Simulation summary

Cu5Sn2 [#123] by DFT (r2SCAN) => volume of the unit cell (7 atoms) 108.7 Å³, volume per atom 15.52 Å³
Ti3Pd5 [#123] by EAM (force field) (remark: doubtful: it relaxed to a cell whose proportions differ from the given one's by over 8%) => unit cell volume (Z = 1) 131.1 Å³, volume per atom 16.39 Å³
TaWAs2 [#25] by DFT (PBEsol) => volume of the unit cell 65.72 Å³, number of atoms in the cell 4, volume per atom 16.43 Å³
hafnium indium carbide MAX phase by vdW-DF-cx => volume of the unit cell (Z = 2) 138.3 Å³
BaAuP [#119] by AM05 => unit cell volume (12 atoms) 300.2 Å³, volume per atom 25.02 Å³
LaPt4Zn [#216] by PET-OMAD-S (machine-learned potential) => unit-cell volume (Z = 4) 433.6 Å³
Sr2Si3Al5 [#115] by GAM (remark: doubtful: it relaxed to a cell whose proportions differ from the given one's by over 8%) => unit cell volume 190.6 Å³, number of atoms in the cell 10
AlBSb2 [R3m] by MACE-MPA-0 (machine-learned potential) => conventional cell volume (hexagonal axes) 571.2 Å³, number of atoms in the cell 24
Ca3In2Sn [#65] by hybrid DFT (HSE06) => cell volume 345.2 Å³, number of atoms in the cell 12, volume per atom 28.77 Å³
Cu2SiO4 [#122] by MACE-MPA-0 (machine-learned potential) => conventional cell volume 324.5 Å³, number of formula units Z 4
ScCu3 [#225] by SevenNet-0 (machine-learned potential) => cell volume V 227.9 Å³, number of atoms in the cell 16
dilithium metasilicate [#36] by DFT (r2SCAN) => conventional cell volume (Z = 4) 234.5 Å³
SrO [R3m] by DFT (r2SCAN) => unit cell volume (hexagonal axes, Z = 27) 927.2 Å³
Na5AuAs2 [#166] by DFT (PBEsol) => cell volume (hexagonal axes) 556.0 Å³, number of atoms in the cell 24
Ca2SbF4 [#164] by DFT (r2SCAN) => cell volume (28 atoms) 475.2 Å³, volume per atom 16.97 Å³
NaTe [#229] by DFT (PBE) => unit-cell volume 1369 Å³, number of atoms in the cell 24, volume per atom 57.03 Å³